DFT results

r2SCANh predicts that Cs2Mn2SnGeF6 (space group C222_1, orthorhombic) has a total spin moment of 0.00 μB/formula unit.
DFT (PBEsol) gives AgMn2InTe4 (space group I-42m) a total spin moment of 0.00 μB/formula unit.
r2SCAN+rVV10 predicts that Sr2Mg3CdAs4 (space group P3m1, trigonal) has a total spin moment of 0.00 μB/formula unit.
r2SCAN+rVV10 predicts that BaCuAu (space group P6_3/mmc, hexagonal) has a total spin moment of 0.00 μB/formula unit.
HSEsol predicts that Li4GeSe4 (space group I-42m, tetragonal) has a total spin moment of 0.00 μB/formula unit.
hybrid DFT (HSE06) gives HgCd2S3 (space group Cc) a total spin moment of 0.00 μB/formula unit.
DFT (r2SCAN) gives BaMn4FeGe2Sb (space group P4/nmm, tetragonal) (remark: the magnetic order is undecided) a total spin moment of 8.95 μB/formula unit.
r2SCAN+rVV10 gives CsMn2Zn2As3 (space group P4mm, tetragonal) a total spin moment of 0.00 μB/formula unit.
DFT (r2SCAN) gives Co2NiAl (space group I-4m2, tetragonal) a total spin moment of 3.18 μB/formula unit.
DFT (PBEsol) predicts that Fe8Al3 (space group R-3m) has a total spin moment of 15.79 μB/formula unit.
HSE06+D3 gives CBr3F (space group Pnma) a total spin moment of 0.00 μB/formula unit.
DFT (r2SCAN) predicts that CuAl2-type Ta2Ni (space group I4/mcm, tetragonal) has a total spin moment of 0.00 μB/formula unit.